{"formula": "ScCo2SiB", "sg": "I4mm, No. 107", "xc": "DFT-r2SCAN", "calculated band gap [eV]": 0.00}
{"formula": "ZrPtGe", "sg": "P6_3mc, No. 186", "xc": "G0W0 with spin-orbit coupling", "calculated band gap [eV]": 0.41}
{"formula": "Rb2AgPa2Se6", "sg": "C2/m", "xc": "DFT-HSE06", "calculated band gap [eV]": 1.07}
{"formula": "Mg4Zn3CdIn4", "sg": "P-43m, No. 215", "xc": "HSE12s", "calculated band gap [eV]": 0.00}
{"formula": "YTi2TaO8", "sg": "I-4m2, No. 119", "xc": "DD-r2SCANH", "calculated band gap [eV]": 5.01}
{"formula": "LuAgSe2", "sg": "P2/m, No. 10", "xc": "TASK", "calculated band gap [eV]": 2.62}
{"formula": "Cr3BS6", "sg": "Pnma", "xc": "r2SCAN+rVV10", "calculated band gap [eV]": 0.83}
{"formula": "Zn3W2TeO12", "sg": "P2/c, No. 13", "xc": "DFT-HSE06", "calculated band gap [eV]": 4.55}
{"formula": "Zr2In", "sg": "P63/mmc", "case": "(11-20) surface, 10.0 Å film", "xc": "DFT-HSE06", "calculated band gap [eV]": 0.00}
{"formula": "BaAg6Ge2", "sg": "P4/mmm", "xc": "r2SCAN+rVV10", "calculated band gap [eV]": 0.00}
{"formula": "MgCaAuAg", "sg": "F-43m, No. 216", "xc": "HISS", "calculated band gap [eV]": 0.00}
{"formula": "NaPbVO5", "sg": "C2/c, No. 15", "xc": "DFT-HSE06", "calculated band gap [eV]": 2.85}